DFT results

With DFT (r2SCAN), we obtain for tetragonal Ca5Ge3O (space group I4/mcm) a principal component of the electric field gradient at the oxygen site of -0.05 ×10²¹ V/m², an O quadrupolar asymmetry parameter ηQ of 0.00, a size of the O NMR quadrupolar coupling CQ of 0.031 MHz and a frequency of the uppermost O NQR line of 0.009 MHz.
With DFT (r2SCAN), we obtain for orthorhombic SnInAg (space group Ima2) a principal component of the electric field gradient at the silver site of -1.76 ×10²¹ V/m², an Ag quadrupolar asymmetry parameter ηQ of 0.00, a principal component of the electric field gradient at the indium site of 4.34 ×10²¹ V/m², an In quadrupolar asymmetry parameter ηQ of 0.71, a size of the In NMR quadrupolar coupling CQ of 81.0 MHz and a frequency of the uppermost In NQR line of 12.9 MHz.
Calculations on Tb2HfS5 (space group Pnma) with DFT (r2SCAN) yield a principal component of the electric field gradient at the hafnium site of -11.2 ×10²¹ V/m², a Hf quadrupolar asymmetry parameter ηQ of 0.71, a size of the Hf NMR quadrupolar coupling CQ of 913 MHz and a frequency of the uppermost Hf NQR line of 185 MHz.
With r2SCAN+rVV10, we obtain for Rb3SiPo3 (space group C2/m) a principal component of the electric field gradient at the silicon site of -2.08 ×10²¹ V/m² and a Si quadrupolar asymmetry parameter ηQ of 0.02.
With r2SCAN+rVV10, we obtain for C9H20Cl4N4O2Si (space group P21) a principal component of the electric field gradient at the silicon site of -6.46 ×10²¹ V/m² and a Si quadrupolar asymmetry parameter ηQ of 0.75.
Calculations on orthorhombic Ir3NiSi2 (space group Pmc21) with DFT (r2SCAN) yield a principal component of the electric field gradient at the nickel site of -1.72 ×10²¹ V/m², a size of the Ni NMR quadrupolar coupling CQ of 6.74 MHz and a frequency of the uppermost Ni NQR line of 3.37 MHz.
With DFT (r2SCAN), we obtain for orthorhombic IrRhV (space group Cmcm) a principal component of the electric field gradient at the vanadium site of -0.85 ×10²¹ V/m², a V quadrupolar asymmetry parameter ηQ of 0.65, a size of the V NMR quadrupolar coupling CQ of 1.07 MHz, a frequency of the uppermost V NQR line of 0.220 MHz and a principal component of the electric field gradient at the rhodium site of -1.80 ×10²¹ V/m².
With DFT (r2SCAN), we obtain for Ca2Ni2Ge (space group Fdd2) a principal component of the electric field gradient at the calcium site of 3.11 ×10²¹ V/m², a Ca quadrupolar asymmetry parameter ηQ of 0.92, a size of the Ca NMR quadrupolar coupling CQ of 3.06 MHz, a frequency of the uppermost Ca NQR line of 0.597 MHz, a principal component of the electric field gradient at the nickel site of 3.42 ×10²¹ V/m² and a Ni quadrupolar asymmetry parameter ηQ of 0.64.
Calculations on tetragonal C24H20BRb (rubidium tetraphenylborate) (space group I-42m) with r2SCAN+rVV10 yield a principal component of the electric field gradient at the rubidium site of -2.35 ×10²¹ V/m², a Rb quadrupolar asymmetry parameter ηQ of 0.00, a size of the Rb NMR quadrupolar coupling CQ of 7.58 MHz, a frequency of the uppermost Rb NQR line of 3.79 MHz, a principal component of the electric field gradient at the boron site of 0.041 ×10²¹ V/m² and a B quadrupolar asymmetry parameter ηQ of 0.00.
With DFT (r2SCAN), we obtain for Ba2RhAg2 (space group C2/m) a principal component of the electric field gradient at the rhodium site of -5.44 ×10²¹ V/m² and a Rh quadrupolar asymmetry parameter ηQ of 0.83.
With DFT (r2SCAN), we obtain for Sr2YPtO6 (space group P21/c) a principal component of the electric field gradient at the strontium site of -4.21 ×10²¹ V/m², a Sr quadrupolar asymmetry parameter ηQ of 0.58, a size of the Sr NMR quadrupolar coupling CQ of 31.0 MHz, a frequency of the uppermost Sr NQR line of 5.03 MHz, a principal component of the electric field gradient at the yttrium site of 0.85 ×10²¹ V/m² and an Y quadrupolar asymmetry parameter ηQ of 0.48.
With DFT (r2SCAN), we obtain for orthorhombic FeVAs2 (space group Pmc21) a principal component of the electric field gradient at the vanadium site of -3.09 ×10²¹ V/m², a V quadrupolar asymmetry parameter ηQ of 0.62, a size of the V NMR quadrupolar coupling CQ of 3.89 MHz, a frequency of the uppermost V NQR line of 0.800 MHz, a principal component of the electric field gradient at the iron site of -2.49 ×10²¹ V/m² and a Fe quadrupolar asymmetry parameter ηQ of 0.40.
Calculations on La4Ni2Hg3 (space group P2/m) with DFT (r2SCAN) yield a principal component of the electric field gradient at the nickel site of 6.06 ×10²¹ V/m², a Ni quadrupolar asymmetry parameter ηQ of 0.21, a size of the Ni NMR quadrupolar coupling CQ of 23.7 MHz and a frequency of the uppermost Ni NQR line of 12.0 MHz.
Calculations on orthorhombic Zn6CuIr5 (space group Cmmm) with DFT (r2SCAN) yield a principal component of the electric field gradient at the copper site of 0.53 ×10²¹ V/m², a Cu quadrupolar asymmetry parameter ηQ of 0.37, a size of the Cu NMR quadrupolar coupling CQ of 2.84 MHz and a frequency of the uppermost Cu NQR line of 1.45 MHz.
Calculations on orthorhombic YCa2 (space group Cmcm) with DFT (r2SCAN) yield a principal component of the electric field gradient at the yttrium site of -1.89 ×10²¹ V/m² and an Y quadrupolar asymmetry parameter ηQ of 0.18.
With DFT (r2SCAN), we obtain for ScHfRuRh (space group P4mm) a principal component of the electric field gradient at the rhodium site of -4.29 ×10²¹ V/m² and a Rh quadrupolar asymmetry parameter ηQ of 0.00.
Calculations on Rb3NaBe2F8 (space group P-3m1) with DFT (r2SCAN) yield a principal component of the electric field gradient at the sodium site of -0.124 ×10²¹ V/m², a Na quadrupolar asymmetry parameter ηQ of 0.00, a size of the Na NMR quadrupolar coupling CQ of 0.312 MHz, a frequency of the uppermost Na NQR line of 0.156 MHz, a principal component of the electric field gradient at the beryllium site of -0.20 ×10²¹ V/m² and a Be quadrupolar asymmetry parameter ηQ of 0.00.
Calculations on tetragonal ordered Ag2Se0.5S0.5 (space group P4mm) with DFT (r2SCAN) yield a principal component of the electric field gradient at the silver site of -15.7 ×10²¹ V/m², an Ag quadrupolar asymmetry parameter ηQ of 0.01, a principal component of the electric field gradient at the selenium site of 2.35 ×10²¹ V/m², a Se quadrupolar asymmetry parameter ηQ of 0.00, a principal component of the electric field gradient at the sulfur site of -0.85 ×10²¹ V/m² and a S quadrupolar asymmetry parameter ηQ of 0.00.
Calculations on orthorhombic Zn2NiAc (space group Cmcm) with DFT (r2SCAN) yield a principal component of the electric field gradient at the actinium site of 14.1 ×10²¹ V/m², an Ac quadrupolar asymmetry parameter ηQ of 0.44, a principal component of the electric field gradient at the nickel site of 7.09 ×10²¹ V/m², a Ni quadrupolar asymmetry parameter ηQ of 0.10, a size of the Ni NMR quadrupolar coupling CQ of 27.8 MHz and a frequency of the uppermost Ni NQR line of 13.9 MHz.
With DFT (r2SCAN), we obtain for HfNbN (space group P4/nmm) a principal component of the electric field gradient at the hafnium site of -20.0 ×10²¹ V/m², a Hf quadrupolar asymmetry parameter ηQ of 0.00, a size of the Hf NMR quadrupolar coupling CQ of 1629 MHz, a frequency of the uppermost Hf NQR line of 349 MHz, a principal component of the electric field gradient at the niobium site of 0.54 ×10²¹ V/m² and a Nb quadrupolar asymmetry parameter ηQ of 0.00.
With r2SCAN+U, we obtain for triclinic SnCrLi2F6 (space group P1) a principal component of the electric field gradient at the chromium site of -2.16 ×10²¹ V/m², a Cr quadrupolar asymmetry parameter ηQ of 0.86, a size of the Cr NMR quadrupolar coupling CQ of 7.83 MHz, a frequency of the uppermost Cr NQR line of 4.37 MHz, a principal component of the electric field gradient at the tin site of -19.7 ×10²¹ V/m² and a Sn quadrupolar asymmetry parameter ηQ of 0.25.
Calculations on orthorhombic Ga3Ti2 (space group Fdd2) with DFT (r2SCAN) yield a principal component of the electric field gradient at the titanium site of -1.44 ×10²¹ V/m², a Ti quadrupolar asymmetry parameter ηQ of 0.66, a size of the Ti NMR quadrupolar coupling CQ of 8.63 MHz and a frequency of the uppermost Ti NQR line of 1.76 MHz.
Calculations on monoclinic WCr3Li2O8 (space group Cc) with r2SCAN+U yield a principal component of the electric field gradient at the tungsten site of 14.6 ×10²¹ V/m² and a W quadrupolar asymmetry parameter ηQ of 0.86.
With r2SCAN+rVV10, we obtain for rhombohedral Pb2AsI (space group R-3m) a principal component of the electric field gradient at the lead site of 7.29 ×10²¹ V/m², a Pb quadrupolar asymmetry parameter ηQ of 0.00, a principal component of the electric field gradient at the arsenic site of -4.67 ×10²¹ V/m², an As quadrupolar asymmetry parameter ηQ of 0.00, a size of the As NMR quadrupolar coupling CQ of 35.1 MHz and a frequency of the uppermost As NQR line of 17.5 MHz.